Calculated properties

According to the study of doping limits (r²SCAN, against HSE06's band edges), Li2CaGeSe4 (space group I-42m) has an n-type dopability limit below the conduction-band minimum (CBM) of 0.71 eV.